Calculated properties

With DFT (r2SCAN), we obtain for YFe4Al8 (I4/mmm) an avg. on-site spring constant k of Y of 139 N/m, an avg. on-site spring constant k of Fe of 166 N/m and an avg. on-site spring constant k of Al of 129 N/m.
With DFT (r2SCAN), we obtain for YNi3ZnB (P6/mmm) a Bader partial charge averaged over Y sites of 1.69 e, a Bader partial charge averaged over Ni sites of -0.40 e, a Bader partial charge averaged over Zn sites of -0.14 e and a Bader partial charge averaged over B sites of -0.34 e.
Calculations on CaMg2Sb2 (P-3m1) with DFT (LDA) yield a heat of formation of -0.76 eV atom⁻¹.
With GW (G0W0 from r²SCAN), we obtain for a (001)-oriented surface of LaBrI2 (P21/m) (15.0 Å film) a calculated bandgap of 5.46 eV.
Calculations on Sc2CuAl3 (R-3m) with DFT (r2SCAN) yield a highest phonon frequency ω_max of 450 cm⁻¹, a DOS-weighted average phonon frequency ωav of 220 cm⁻¹, an equivalent Debye temperature for the first phonon frequency moment of 423 K, a largest phonon band gap of 0 cm⁻¹, a zero-point energy of 41.0 meV/atom and a gravimetric heat capacity at constant volume (298 K) of 0.576 J/(g K).
Calculations on Nb5Pd4P4 (I4/m) with DFT (r2SCAN) yield a mean linear CTE at 300 K of 8.7 ×10⁻⁶ K⁻¹, a mean CLTE, 300 K to 1000 K of 9.3 ×10⁻⁶ K⁻¹, a coefficient of thermal expansion at 300 K in the full quasiharmonic approximation of 9.2 ×10⁻⁶ K⁻¹, an average Gruneisen parameter at 300 K of 2.03, a thermal pressure slope αV·KT at 300 K of 5.1 MPa/K and a zero-point lattice expansion ΔV/V of 0.40 % of volume.
Calculations on Hf2PtS5Se (P3m1) (-1% uniaxial strain along [1-100]) with r²SCAN+D3(BJ) yield a volume per atom of 21.4 Å³/atom.
Calculations on NiPt3B2 (C2/m) with DFT (r2SCAN) yield a Fermi-level DOS including spin-orbit effects of 0.30 per eV per atom and a cohesive energy including spin-orbit coupling of 5.66 eV atom⁻¹.